DFT results

1. ordered Ta$_{0.5}$Nb$_{0.5}$Mn (P4/mmm, no. 123): r2SCAN heat of formation -0.05 eV per atom
2. Sc$_{3}$Ag$_{2}$In$_{3}$ (P$\bar{6}$2m, no. 189): r2SCAN electric field gradient V$_{zz}$ at In -9.43 ×10²¹ V/m², In-site field-gradient asymmetry parameter 0.10, magnitude of the In quadrupole coupling constant 176 MHz, highest ν$_{NQR}$(In) 29.3 MHz
3. monoclinic CMn2 (#12), all spins aligned parallel: HSE06 calculated E$_{g}$ 0.00 eV
4. ordered CdSnAs$_{1.5}$P$_{0.5}$ (C2, no. 5): r2SCAN+rVV10 bulk modulus B$_{0}$ 60 GPa
5. HfSe (P$\bar{6}$m2, no. 187): r2SCAN G 82.8 GPa, Young's modulus (Y) 207 GPa, negative ratio of transverse to axial strain 0.25, theoretical density 11.1 g cm⁻³, bulk modulus (K) 135 GPa, A$_{U}$ 0.75
6. RbHfF$_{5}$ (Cmce, no. 64), Ta$_{\mathrm{Hf}}$ center: r2SCAN with HSE06 band edges charge-state transition level (+/0) referenced to the VBM 6.37 eV, charge-state transition level (+/0) under the CBM 2.75 eV
7. Cu$_{2}$ScInO$_{4}$ (P$\bar{3}$m1, no. 164): r2SCAN+SOC (remark: The undoped crystal's own electrons and holes change the coefficient by 10 μV/K or more up to 10¹⁹ per cm³ at 900 K, and the second set's often at heavier doping and lower temperature too. Those values hang on the gap, and on giving electrons and holes the same relaxation time. r2SCAN usually makes a gap too narrow. HSE06 gives these bands a gap of 2.10 eV) relaxation-time-normalized electrical conductivity of the undoped crystal at 600 K 0.00069 ×10¹⁸ per Ω m s, relaxation-time-normalized electrical conductivity of the undoped crystal at 900 K 0.032 ×10¹⁸ per Ω m s
8. TRHSe (Rb$_{3}$HSe$_{2}$O$_{8}$) (C2/c, no. 15): r2SCAN shifted to the HSE06 gap photon energy at which the direct absorption coefficient reaches 1 μm⁻¹ 6.71 eV, calculated absorption onset relative to the band gap 0.74 eV, photon energy at which the direct absorption coefficient reaches 10 μm⁻¹ 7.15 eV, coefficient of direct absorption for 589 nm light 0.00 per μm, ideal solar cell efficiency for a 0.5 μm thick absorber with direct absorption only 0.0 %